DFT results

compound	method	result
Ag(111)/Bi$_{4}$O$_{7}$(110) interface	r2SCAN+rVV10	minimum atom–atom distance between film and substrate 2.18 angstrom; interface dipole potential step ΔV 0.565 eV
MnIr(112)/InTaO$_{4}$(110) interface	r2SCAN+rVV10	minimum atom–atom distance between film and substrate 1.94 angstrom; interface dipole potential step ΔV -0.06 eV
Ag(111)/MgB$_{4}$(100) interface	r2SCAN+rVV10	minimum atom–atom distance between film and substrate 2.29 angstrom; interface dipole potential step ΔV 0.607 eV
TiN(100)/Sr$_{2}$B$_{2}$O$_{5}$(001) interface	r2SCAN+rVV10	minimum atom–atom distance between film and substrate 2.09 angstrom; interface dipole potential step ΔV 1.59 eV
LaBi(100)/CsCuO(010) interface	r2SCAN+rVV10	minimum atom–atom distance between film and substrate 2.32 angstrom; interface dipole potential step ΔV 3.33 eV
HfIr$_{3}$(110)/NaScO$_{2}$(10-14) interface, fit 2	r2SCAN+rVV10	minimum atom–atom distance between film and substrate 2.17 angstrom; interface dipole potential step ΔV 2.15 eV
Fm-3m Ir(100) on I41md NbAs(001)	r2SCAN+rVV10	minimum atom–atom distance between film and substrate 2.43 angstrom
RhSi(100)/LaP(100) interface	r2SCAN+rVV10	minimum atom–atom distance between film and substrate 2.40 angstrom; interface dipole potential step ΔV 1.01 eV
NbAs(001)/cubic C(100) interface	r2SCAN+rVV10	minimum atom–atom distance between film and substrate 2.36 angstrom
SnO$_{2}$(110)/SiC$_{2}$N$_{4}$(100) interface, fit 2	r2SCAN+rVV10	minimum atom–atom distance between film and substrate 1.65 angstrom
SrHg(100)/LaSF(001) interface	r2SCAN+rVV10	minimum atom–atom distance between film and substrate 3.17 angstrom; interface dipole potential step ΔV -1.17 eV
LaN(100)/Cu$_{2}$ZnSnS$_{4}$(001) interface, fit 2	r2SCAN+rVV10	minimum atom–atom distance between film and substrate 1.95 angstrom